We ran r2SCAN on Ce3In5 in Cmcm, no. 63 and found that its N_5d(E_F) of Ce in states/(eV·Ce atom) is 0.94, its N_4f(E_F) of Ce in states/(eV·Ce atom) is 0.47, its N_5s(E_F) of In in states/(eV·In atom) is 0.031 and its N_5p(E_F) of In in states/(eV·In atom) is 0.36.
We ran r2SCAN on Yb3InC in Pm-3m, no. 221 and found that its N_5d(E_F) of Yb in states/(eV·Yb atom) is 0.61, its N_4f(E_F) of Yb in states/(eV·Yb atom) is 2.58, its N_5s(E_F) of In in states/(eV·In atom) is 0.015, its N_5p(E_F) of In in states/(eV·In atom) is 1.10 and its N_2p(E_F) of C in states/(eV·C atom) is 0.76.
When BaRuGa3 in Cm, no. 8 is calculated with r2SCAN, the N_5d(E_F) of Ba in states/(eV·Ba atom) is 0.15, the N_4d(E_F) of Ru in states/(eV·Ru atom) is 0.19, the N_4s(E_F) of Ga in states/(eV·Ga atom) is 0.010 and the N_4p(E_F) of Ga in states/(eV·Ga atom) is 0.082.
When Cs4AuI7 in C2/m, no. 12 is calculated with r2SCAN+rVV10, the N_5d(E_F) of Au in states/(eV·Au atom) is 0.38 and the N_5p(E_F) of I in states/(eV·I atom) is 0.18.
When NbCuGe in Pnma, no. 62 is calculated with r2SCAN, the N_4d(E_F) of Nb in states/(eV·Nb atom) is 0.21, the N_3d(E_F) of Cu in states/(eV·Cu atom) is 0.028, the N_4s(E_F) of Ge in states/(eV·Ge atom) is 0.003 and the N_4p(E_F) of Ge in states/(eV·Ge atom) is 0.034.
When In8Ga3Sn4 in P-4m2, no. 115 is calculated with r2SCAN, the N_5s(E_F) of In in states/(eV·In atom) is 0.12, the N_5p(E_F) of In in states/(eV·In atom) is 0.26, the N_4s(E_F) of Ga in states/(eV·Ga atom) is 0.11, the N_4p(E_F) of Ga in states/(eV·Ga atom) is 0.24, the N_5s(E_F) of Sn in states/(eV·Sn atom) is 0.091 and the N_5p(E_F) of Sn in states/(eV·Sn atom) is 0.40.
When Y3Pt2Si3 in Cmcm, no. 63 is calculated with r2SCAN, the N_4d(E_F) of Y in states/(eV·Y atom) is 0.33, the N_5d(E_F) of Pt in states/(eV·Pt atom) is 0.15 and the N_3p(E_F) of Si in states/(eV·Si atom) is 0.17.
We ran r2SCAN on BaCuAl in P2_13, no. 198 and found that its N_5d(E_F) of Ba in states/(eV·Ba atom) is 0.31, its N_3d(E_F) of Cu in states/(eV·Cu atom) is 0.029 and its N_3p(E_F) of Al in states/(eV·Al atom) is 0.26.
When Y2MgIr4Ga3 in P-4m2, no. 115 is calculated with r2SCAN, the N_4d(E_F) of Y in states/(eV·Y atom) is 0.49, the N_5d(E_F) of Ir in states/(eV·Ir atom) is 0.36, the N_4s(E_F) of Ga in states/(eV·Ga atom) is 0.057 and the N_4p(E_F) of Ga in states/(eV·Ga atom) is 0.37.
When Sr3CaAg in Cm is calculated with r2SCAN, the N_4d(E_F) of Sr in states/(eV·Sr atom) is 0.88, the N_3d(E_F) of Ca in states/(eV·Ca atom) is 0.58 and the N_4d(E_F) of Ag in states/(eV·Ag atom) is 0.022.
When Sr3Ag7Sb4 in C2/m, no. 12 is calculated with r2SCAN, the N_4d(E_F) of Sr in states/(eV·Sr atom) is 0.14, the N_4d(E_F) of Ag in states/(eV·Ag atom) is 0.023, the N_5s(E_F) of Sb in states/(eV·Sb atom) is 0.008 and the N_5p(E_F) of Sb in states/(eV·Sb atom) is 0.18.
We ran r2SCAN on La2IrPt3Sb4 in P-4m2, no. 115 and found that its N_5d(E_F) of La in states/(eV·La atom) is 0.43, its N_4f(E_F) of La in states/(eV·La atom) is 0.074, its N_5d(E_F) of Ir in states/(eV·Ir atom) is 0.80, its N_5d(E_F) of Pt in states/(eV·Pt atom) is 0.20, its N_5s(E_F) of Sb in states/(eV·Sb atom) is 0.042 and its N_5p(E_F) of Sb in states/(eV·Sb atom) is 0.23.
We ran r2SCAN on La2MnPt4Ge3 in P-4m2, no. 115 and found that its N_5d(E_F) of La in states/(eV·La atom) is 0.58, its N_4f(E_F) of La in states/(eV·La atom) is 0.069, its N_3d(E_F) of Mn in states/(eV·Mn atom) is 0.31, its N_5d(E_F) of Pt in states/(eV·Pt atom) is 0.27, its N_4s(E_F) of Ge in states/(eV·Ge atom) is 0.030 and its N_4p(E_F) of Ge in states/(eV·Ge atom) is 0.33.
When NiPd5Au2 in Pbam, no. 55 is calculated with r2SCAN, the N_3d(E_F) of Ni in states/(eV·Ni atom) is 0.50, the N_4d(E_F) of Pd in states/(eV·Pd atom) is 0.70 and the N_5d(E_F) of Au in states/(eV·Au atom) is 0.16.
We ran r2SCAN on Ag3Au in Pmmn and found that its N_4d(E_F) of Ag in states/(eV·Ag atom) is 0.041 and its N_5d(E_F) of Au in states/(eV·Au atom) is 0.061.
When Sr2PtAg2 in Cmcm is calculated with r2SCAN, the N_4d(E_F) of Sr in states/(eV·Sr atom) is 0.39, the N_5d(E_F) of Pt in states/(eV·Pt atom) is 0.17 and the N_4d(E_F) of Ag in states/(eV·Ag atom) is 0.033.